Q: What does r2SCAN+SOC give for Cd2HgMgS4 (space group Pmm2)?
A: The energy of formation is -0.89 eV/atom.

Q: What does LDA give for ordered GeS$_{0.2}$Se$_{0.4}$Te$_{0.4}$ (space group No. 160) (remark: doubtful: it includes the strain energy of another functional's geometry)?
A: The energy of formation is -0.18 eV/atom.

Q: What does r2SCAN+U give for InCrSbO6 (space group P42nm)?
A: The energy of formation is -1.84 eV/atom.

Q: What does r2SCAN give for CaZr3N4 (space group Pm-3m)?
A: The energy of formation is -1.80 eV/atom.